Calculated properties

orthorhombic Ca2NbO3N (space group Cmc2_1, orthorhombic) / r2SCAN meta-GGA / largest linear electro-optic coefficient 15.6 pm/V / maximum electro-optic figure of merit n³r 164 pm/V / max. EO figure of merit n³r/εr (εr parallel to the field) 8.98 pm/V
Ba3Sc2Ge4O14 (space group C2) / r2SCAN meta-GGA / largest linear electro-optic coefficient 2.58 pm/V / maximum electro-optic figure of merit n³r 16.6 pm/V / max. EO figure of merit n³r/εr (εr parallel to the field) 1.45 pm/V
trigonal CaInGaF6 (space group P312, trigonal) / r2SCAN meta-GGA / largest linear electro-optic coefficient 2.34 pm/V / maximum electro-optic figure of merit n³r 8.82 pm/V / max. EO figure of merit n³r/εr (εr parallel to the field) 0.83 pm/V
orthorhombic molybdenum trioxide (space group Pna2_1, orthorhombic) / r2SCAN meta-GGA / largest linear electro-optic coefficient 32.2 pm/V / maximum electro-optic figure of merit n³r 549 pm/V / max. EO figure of merit n³r/εr (εr parallel to the field) 8.20 pm/V